Simulation summary

ULi<sub>3</sub>O<sub>4</sub> (I4/mmm), under uniaxial strain of +3% in the [100] direction
functional: PET-OMat-S (machine-learned potential)
minimum optical phonon frequency ω<sub>min</sub> at the Γ point (imaginary modes negative): 102.6 1/cm